r2SCAN+U gives MoO$_{6}$Y$_{3}$ [R$\bar{3}$, no. 148] a net moment per formula unit of 0.00 μB.
r²SCAN gives BiLiO$_{7}$V$_{2}$ [P2$_{1}$, no. 4] a net moment per formula unit of 0.00 μB.
r²SCAN predicts that CuMn4GaS8 [F-43m] has a net moment per formula unit of 15.97 μB.
GGA-PBEsol predicts that CoPd2Ni [P2/m] has a net moment per formula unit of 3.24 μB.